Calculated properties

formula  symmetry  system  theory  midgap formation energy [eV]
monoclinic ordered Ge0.4375Si0.5625  Pm, No. 6  C-on-Ge substitution, 1b site (0.38, 0.5, 1.0), under growth conditions most favorable to the defect  r2SCAN with HSE06 band edges  2.40